Computed values

CrMnO6Tc (P4_2nm) was studied in r²SCAN+U, where its modulus of rigidity equals 114 GPa and its Young's modulus E equals 296 GPa. Within r²SCAN+U, Cl11Cs7Ni2 (C2/m) is found to have a calculated direct gap Eg^dir of 3.04 eV. Within PET-OMat-S (machine-learned potential), ordered Ga0.25Sc0.25In0.5N (I-4m2) is found to have an E_f of -0.30 eV/atom. A 2D slab of tantalum(IV) sulfide (2L, parallel orientation, S eclipsing S) was studied in DFT-r2SCAN, where its density of electronic states g(E) within roughly 0.2 eV on either side of the Fermi level equals 0.515 states/eV per atom. AuIK2 (Fm-3m) was studied in DFT-HSE06, where its calculated direct gap Eg^dir equals 2.95 eV. Within DFT-r2SCAN, Mn2(SO4)3 (P-1) is found to have a mean atomic volume of 12.8 Å^3/atom. F6GaIn2Na (Fm-3m) was studied in the Bethe-Salpeter equation (on r²SCAN's bands), where its Eb^BSE (lowest singlet exciton) equals 0.498 eV, its splitting between the lowest singlet and the lowest bright exciton equals 128 meV, its energy of the first non-dark singlet exciton relative to the lowest singlet equals 128 meV, its total oscillator strength f_tot of the first bright exciton equals 9.71 per nm³ and its oscillator strength f of the lowest-energy bright exciton, maximized over light polarization equals 9.7 per nm³. Within DFT-r2SCAN, Ta2MoOs (Fm-3m) is found to have a crystal density of 16.60 g/cm^3, an E_hull (compound itself excluded from the hull) of -85 meV/atom, an E_coh of 7.87 eV/atom and a density of states at the Fermi energy of 0.25 per eV per atom. Within PBE0@PBE, CaO6PbSnZr (F-43m) is found to have a calculated minimum direct band gap of 5.404 eV. Within r²SCAN+U, Ni3O4 (Fd-3m) is found to have a site magnetic moment (max.) of 1.85 μ_B, a saturation magnetization of 0.00 T and an absolute spin polarisation at the Fermi level of 100 %. ScAlN2 (P4/mmm) (-1.5% uniaxial strain along [110]) was studied in DFT-PBEsol, where its direction-averaged hole mass mh (harmonic mean) equals 0.261 m_e, its modulus of rigidity (Hill average) equals 182.1 GPa, its Hill-averaged Young's modulus equals 433.6 GPa, its energy relative to the unstrained structure equals 2.773 meV/atom and its uniaxial stress (+ tensile, − compressive) equals -5.960 GPa. Within r²SCAN+rVV10, AlKP2Rb2 (Ibam) is found to have an E_f of -0.63 eV/atom. Within r²SCAN+U+rVV10, CaMn2O4 (P2_1/m) is found to have a crystal density of 4.73 g/cm^3. As measured, CaMn2O4 (marokite, Pbcm) has a density of 4.64 g/cm³ (single crystal). Be3Cs2S4 (Ibam) was studied in DFT-PBE, where its total magnetic moment per atom equals 0.00 μB per atom. Within DFT-r2SCAN, GaPa2Ru3 (R-3m) is found to have a mean atomic volume of 17.5 Å^3/atom. Within DFT-r2SCAN, Sr3MnN3H (P21/m) is found to have a crystal density of 4.56 g/cm^3 and an E_coh of 4.06 eV/atom.